With HSE06 hybrid DFT, we obtain for Cu2ZnSnTe3Se in Cm, #8 a unit-cell volume (Z = 2) of 440.6 Å³. With r2SCAN+rVV10, we obtain for Rb2MgI2Cl2 in I4/mmm, #139 a unit-cell volume (Z = 2) of 461.6 Å³. With LAK, we obtain for B2NP in P-4m2, #115 a unit-cell volume of 69.92 Å³, a number of formula units Z of 2 and a volume per atom of 8.740 Å³. With r2SCAN meta-GGA, we obtain for Ti4GaGe in Pmma a unit-cell volume (12 atoms) of 189.1 Å³.